Simulation summary

| Crystal | Space group | System | Method | Result |
|---|---|---|---|---|
| BaPb$_{2}$MgO | P4/mmm | - | r2SCAN | elastic constant C$_{33}$ 124.5 GPa; elastic constant C$_{44}$ 15.18 GPa; Poisson's ratio (Voigt–Reuss–Hill average) 0.288; longitudinal sound speed in the polycrystalline material 3.239 km/s; polycrystalline shear wave velocity 1.767 km/s; elastic Debye temperature θ$_{D}$ 194.8 K |
| Rh$_{2}$Ge | Pnma | - | r2SCAN | elastic constant C$_{44}$ 80.7 GPa; elastic constant C$_{55}$ 79.7 GPa; elastic constant C$_{66}$ 106 GPa |
| Cu2MnInSe4 | I-42m | - | HSE06 | calculated band gap 0.00 eV |
| KInP$_{2}$S$_{7}$ | C2 | - | r²SCAN+rVV10 shifted to the HSE06 gap | long-wavelength limit of the optical refractive index n$_{∞}$ 2.24; ε$_{∞}$ 5.00; real part of the complex refractive index at 589 nm 2.34; long-wavelength birefringence 0.060; optical birefringence at 589 nm 0.082; ν$_{d}$ 15 |
| Cs$_{4}$HgSb$_{2}$ | R$\bar{3}$m | 121Sb Mössbauer spectrum | r²SCAN+rVV10 | isomer shift (IS) at the Sb site relative to InSb 0.34 mm/s; antimony nuclear quadrupole coupling e²Qq -10.11 mm/s; zz component of the Sb electric-field-gradient tensor in its principal axis system 23.0 ×10²¹ V/m²; electric field gradient asymmetry η at the antimony nucleus 0.00 |
| Ti4SiC2 | Cmcm | (100) surface, ending in Ti4SiC2 over Ti4SiC2 | r2SCAN | isotropic surface stress f (tensile positive) 2.2 N/m |
| BaIrGe | P2$_{1}$3 | - | r2SCAN | zz component of the Ba electric-field-gradient tensor in its principal axis system -3.11 ×10²¹ V/m²; electric field gradient asymmetry η at the barium nucleus 0.00; Ba quadrupolar coupling constant C$_{Q}$ (absolute value) 17.7 MHz; highest pure quadrupole resonance frequency of barium 8.87 MHz; zz component of the Ge electric-field-gradient tensor in its principal axis system 12.5 ×10²¹ V/m²; electric field gradient asymmetry η at the germanium nucleus 0.00 |
| Eu$_{3}$Ga$_{5}$ | Cmcm | - | r2SCAN | max. atomic-sphere spin moment m$_{s}$ 6.87 Bohr magnetons |
| BiCu2AlSe4 | I-42m | - | r²SCAN+rVV10 and r²SCAN | maximum e$_{33}$ over all directions 0.71 C/m²; absolute value of the hydrostatic piezoelectric modulus d$_{h}$ 0.0 pC/N; largest electromechanical coupling k_t² 5.6 %; highest e$_{31}$,f under substrate clamping 1.60 C/m² |
| Rb4Cu2BiSb | Amm2 | - | r²SCAN+rVV10 shifted to the HSE06 gap | long-wavelength limit of the optical refractive index n$_{∞}$ 2.60; ε$_{∞}$ 6.77; real part of the complex refractive index at 589 nm 3.39; long-wavelength birefringence 0.350; optical birefringence at 589 nm 0.626; direct absorption edge (α = 1 μm⁻¹) 2.05 eV |
| Ga$_{2}$Te$_{3}$ | Cc | - | HSE06 + spin-orbit coupling | S$_{undoped}$(600 K) with DOS scattering 357 uV/K; S$_{undoped}$(900 K) with DOS scattering 214 uV/K |
| HfMoO4 | C2/m | (010) surface, ending in O over HfMoO2 | r²SCAN+U | offset of occupied surface levels above the VB edge 0.22 eV; surface LUMO depth below the bulk conduction band minimum 0.13 eV; isotropic surface stress f (tensile positive) 0.8 N/m |
| Sr$_{3}$Au$_{2}$Zn$_{4}$ | C2/m | - | r2SCAN | elastic constant C$_{46}$ 1.5 GPa |
| PuAu$_{2}$Zn$_{3}$ | P6/mmm | - | r2SCAN | Bader partial charge averaged over Pu sites 1.42 e; Bader partial charge averaged over Au sites -0.92 e; Bader partial charge averaged over Zn sites 0.14 e |
| Pb$_{2}$CaS$_{3}$ | P$\bar{3}$m1 | - | r2SCAN | directionally averaged hole effective mass (harmonic mean) 0.269 m_e |
| In$_{4}$Sn | C2/m | - | r2SCAN | reflectance at a wavelength of 450 nm 89 %; reflectance at a wavelength of 550 nm 89 %; reflectance at a wavelength of 633 nm 88 %; reflectance at a wavelength of 650 nm 88 % |
| SrCa$_{2}$Sc$_{6}$O$_{12}$ | P$\bar{3}$ | - | r2SCAN | conduction-band density-of-states effective mass 3.1 m_e; conduction-band effective DOS at 300 K 1.3e+20 per cm³; gap to the next-higher conduction band 0.85 eV; hole effective mass 3.8 m_e; valence band DOS mass 6.1 m_e; effective density of states for holes at T = 300 K 3.7e+20 per cm³ |
| Sr$_{6}$AlIr$_{2}$O$_{12}$ | C2/m | at 300 K | r2SCAN | frequency at which the normalised accumulated lattice thermal conductivity reaches 50% 60 cm^-1; frequency at which the normalised accumulated lattice thermal conductivity reaches 90% 152 cm^-1 |
| Sr$_{2}$BiFeO$_{5}$ | Cmc2$_{1}$ | - | r2SCAN | magnetic ordering temperature in the mean-field approximation 587 K; Weiss temperature -582 K; magnon bandwidth 64 meV; maximum magnon velocity v$_{max}$ 34 km/s |
| La$_{3}$Pd$_{4}$Cu$_{4}$ | Immm | +1% uniaxial strain along [100] | HSE06 | electronic density of states near the Fermi level (within about 0.4 eV) 0.358 states/eV per atom; strain-induced change in total energy 0.491 meV per atom; axial stress under uniaxial loading (tensile positive) 0.844 GPa |
| La$_{3}$Tl | Pm$\bar{3}$m | - | r2SCAN | magnetic moment 0.27 μB/atom |
| Zr$_{4}$CTe$_{5}$ | C2/m | - | r²SCAN+rVV10 | shear modulus G 37.6 GPa; Young's modulus 92.7 GPa; Poisson's ratio (μ) 0.23; volumetric mass density 6.78 g cm⁻³; hydrostatic bulk modulus 57.2 GPa; universal anisotropy index A^U 0.21 |
| SnCl3Br | Pmn21 | at 2 GPa | HSE06+BSE | binding energy of the lowest Q = 0 exciton 1.545 eV; optical gap (lowest bright exciton) 3.163 eV; index of refraction n at a wavelength of 589 nm accounting for electron-hole attraction 1.957 |
| Hf$_{4}$Si$_{2}$GeZn | P$\bar{6}$m2 | - | r2SCAN | calculated band gap 0.00 eV |